Calculated properties

C15 CaPt$_2$ | r²SCAN+rVV10 | unit-cell volume (Z = 8) 442.6 Å³
BaCu2Te2 in I4/mmm | r²SCAN | unit-cell volume (10 atoms) 258.8 Å³
C1 N1 Zr2 in Pnnm | r²SCAN | unit-cell volume 100.7 Å³ | number of atoms in the cell 8 | volume per atom 12.59 Å³
Au1 In1 Ni2 in P4/mmm | rev-vdW-DF2 | unit-cell volume (Z = 1) 58.22 Å³
F6 Li1 Mo1 in P$\bar{1}$ | r²SCAN+U | unit-cell volume 102.2 Å³ | number of formula units Z 1
Ag1 Bi1 Na11 Nb3 O16 in Cm | r²SCANh | unit-cell volume (64 atoms) 790.4 Å³ | volume per atom 12.35 Å³
rutile TiO$_2$ in P4$_2$/mnm | GFN1-xTB (tight binding) | unit-cell volume (6 atoms) 55.55 Å³
Cu3 Pt3 Rh2 in C222 | PBEsol | unit-cell volume (16 atoms) 214.6 Å³ | volume per atom 13.41 Å³
Cu3 Ga4 La2 Ni1 in P$\bar{4}$m2 | r²SCAN | unit-cell volume (10 atoms) 181.0 Å³
Al1 Fe2 Ga8 In1 in I4/m | PET-OMat-S (machine-learned potential) | unit-cell volume 406.7 Å³ | number of atoms in the cell 24
Nb3 P5 Ta2 in R$\bar{3}$m | LDA | unit-cell volume (hexagonal axes) 467.5 Å³ | number of formula units Z 3
Mo1 Ni1 Ti2 in P4/mmm | WC | unit-cell volume (4 atoms) 57.21 Å³ | volume per atom 14.30 Å³
C2 Ge1 Hf4 Zn1 in P$\bar{6}$m2 | PET-MAD-S 1.6 (machine-learned potential) | unit-cell volume 127.6 Å³ | number of formula units Z 1
O3 Pb2 Zn1 in Immm | BEEF-vdW | unit-cell volume (12 atoms) 196.5 Å³ | volume per atom 16.38 Å³
Cu1 Ga2 Ti1 in P4/mmm | PBE | unit-cell volume (Z = 1) 58.76 Å³ | volume per atom 14.69 Å³
C1 Nb1 Ta1 in Cm | PET-OMAD-S (machine-learned potential) | unit-cell volume (18 atoms) 246.7 Å³ | volume per atom 13.71 Å³
Pb4 Pt1 in P4/nbm | PBEsol | unit-cell volume 265.3 Å³ | number of formula units Z 2 | volume per atom 26.53 Å³
BaAl2Si2 in I4/mmm | PBEsol | unit-cell volume 213.1 Å³ | number of atoms in the cell 10
Ag2 Hg1 Pd4 in Immm | SevenNet-l3i5 (machine-learned potential) | unit-cell volume (14 atoms) 237.1 Å³
Al1 Ga3 In4 N8 in P$\bar{4}$ | MACE-MPA-0 (machine-learned potential) | unit-cell volume 216.6 Å³ | number of atoms in the cell 16
Hf1 K2 Nb1 O6 in Fm$\bar{3}$m | MS0 | unit-cell volume (Z = 4) 538.1 Å³ | volume per atom 13.45 Å³
YTi2Rh3 in P4/mmm | r²SCAN | unit-cell volume (Z = 1) 98.90 Å³
Nb3 Pd1 V5 in Imm2 | PBEsol | unit-cell volume (Z = 2) 264.7 Å³ | volume per atom 14.71 Å³
Mn1 O6 Pd1 Y2 in P2$_1$/c | r²SCAN+U | unit-cell volume (20 atoms) 230.8 Å³
As2 Ga4 In1 Sb3 in I$\bar{4}$m2 | r²SCAN+rVV10 | unit-cell volume 542.8 Å³ | number of atoms in the cell 20
Ag2 Mn1 in P4/nmm | OFR2 (remark: not the ground state) | unit-cell volume (6 atoms) 94.98 Å³ | volume per atom 15.83 Å³
Fr2KV3F12 in R-3 | r²SCAN+U | unit-cell volume (hexagonal axes, 54 atoms) 933.7 Å³
In1 Ni6 Sb1 in P4/mmm | r²SCAN | unit-cell volume 100.4 Å³ | number of atoms in the cell 8
TiRh2Sn in I4/mmm | PBEsol | unit-cell volume (Z = 2) 122.1 Å³ | volume per atom 15.26 Å³
Ta2NbTe6 in C2/m | PBEsol | unit-cell volume (Z = 2) 459.2 Å³
C1 Ge4 Si2 Sn3 in Imm2 | PET-OMat-S (machine-learned potential) | unit-cell volume 463.3 Å³ | number of atoms in the cell 20
Al1 La1 Ni4 in Cmmm | r²SCAN | unit-cell volume 175.7 Å³ | number of atoms in the cell 12